DFT results

Within r²SCAN+rVV10, the (001) surface of In2AsP (P-4m2) (ending in half a plane of In over P and, on the other side, ending in half a plane of In over As) is found to have an averaged surface energy E_surf of 0.97 J m-2 and a mean tensile surface stress averaged over in-plane directions of 0.3 N/m.

Hf2Co3Si4(0 0 1) (Pbcn, No. 60) (top layer a half-occupied layer of Hf, then Si) was studied in r2SCAN, where its averaged surface energy E_surf equals 2.31 J m-2 and its mean tensile surface stress averaged over in-plane directions equals 1.0 N/m.

ScMg2Ag(1 0 0) (F-43m, No. 216) (top layer ScMg, then MgAg and, on the other side, top layer MgAg, then ScMg) was studied in r2SCAN, where its averaged surface energy E_surf equals 1.14 J m-2 and its mean tensile surface stress averaged over in-plane directions equals 1.6 N/m.

PrRe4Si2(0 1 0) (Cmmm, No. 65) (top layer Pr, then Si and, on the other side, top layer Si, then 2 Re) was studied in r2SCAN, where its averaged surface energy E_surf equals 1.57 J m-2 and its mean tensile surface stress averaged over in-plane directions equals -0.1 N/m.

Within r2SCAN, ErAl2(1 0 0) (Fd-3m, No. 227) (top layer 2 Al, then Er and, on the other side, top layer Er, then 2 Al) is found to have an averaged surface energy E_surf of 1.62 J m-2 and a mean tensile surface stress averaged over in-plane directions of 1.5 N/m.

LaCoIn5(1 0 1) (P4/mmm, No. 123) (top layer In, then In and CoIn and, on the other side, top layer La, then In) was studied in r2SCAN, where its averaged surface energy E_surf equals 0.98 J m-2 and its mean tensile surface stress averaged over in-plane directions equals 1.3 N/m.

Sr2Ti2O5(1 0 0) (P4/mmm, No. 123) (top layer Sr2O2, then Ti2O3 and, on the other side, top layer Ti2O3, then Sr2O2) was studied in r2SCAN, where its averaged surface energy E_surf equals 1.20 J m-2 and its mean tensile surface stress averaged over in-plane directions equals 1.9 N/m.

Within r2SCAN, the (111) surface of TaRuSb (F-43m) (ending in Sb over Ru and, on the other side, ending in Ta over Ru) is found to have an averaged surface energy E_surf of 2.09 J m-2 and a mean tensile surface stress averaged over in-plane directions of 0.9 N/m.

Within r2SCAN, SrLaGa3(1 3 0) (Cmcm, No. 63) (top layer Ga, then Ga and Sr and, on the other side, top layer La, then Ga) is found to have an averaged surface energy E_surf of 1.13 J m-2 and a mean tensile surface stress averaged over in-plane directions of -0.2 N/m.

The (10-10) surface of ScMgAu2Si2 (P-6m2) (ending in 2 Au over 2 Si and, on the other side, ending in ScMg over 2 Si) was studied in r2SCAN, where its averaged surface energy E_surf equals 1.54 J m-2 and its mean tensile surface stress averaged over in-plane directions equals 0.1 N/m.

The (010) surface of Ca3SiO (Pnma) (ending in half a plane of Ca over O and, on the other side, ending in half a plane of Ca over CaSi) was studied in r2SCAN (remark: The ionisation energy lies outside the usual range, so it may be wrong), where its averaged surface energy E_surf equals 1.14 J m-2, its empty surface state depth below E_C equals 0.21 eV and its mean tensile surface stress averaged over in-plane directions equals 0.3 N/m.

TiFe4Sn(1 1 1) (F-43m, No. 216) (top layer a half-occupied layer of Sn, then Fe and, on the other side, top layer a half-occupied layer of Sn, then 3 Fe) was studied in r2SCAN, where its averaged surface energy E_surf equals 1.99 J m-2 and its mean tensile surface stress averaged over in-plane directions equals 1.0 N/m.

Y2IrAgC(0 0 1) (P4/mmm, No. 123) (top layer IrAg, then Y2C and, on the other side, top layer Y2C, then IrAg) was studied in r2SCAN, where its averaged surface energy E_surf equals 2.08 J m-2 and its mean tensile surface stress averaged over in-plane directions equals 1.1 N/m.

Zr8N5(1 0 1) (P-4m2, No. 115) (top layer a half-occupied layer of Zr, then Zr2N2 and, on the other side, top layer a half-occupied layer of Zr, then Zr2N) was studied in r2SCAN, where its averaged surface energy E_surf equals 2.15 J m-2 and its mean tensile surface stress averaged over in-plane directions equals 2.0 N/m.

Within r2SCAN, Zr6Zn5Ga(0 1 1) (Immm, No. 71) (top layer Zr, then Zn, Zr, Zn, Zr, Zn, Zr and Ga and, on the other side, top layer Zn, then Zr, Zn, Zr and Ga) is found to have an averaged surface energy E_surf of 1.91 J m-2 and a mean tensile surface stress averaged over in-plane directions of 1.5 N/m.

Within r2SCAN, V3Co20B6(1 0 0) (Fm-3m, No. 225) (top layer B, then 2 V and, on the other side, top layer 4 Co, then 4 Co and VCo4B4) is found to have an averaged surface energy E_surf of 2.90 J m-2 and a mean tensile surface stress averaged over in-plane directions of 1.2 N/m.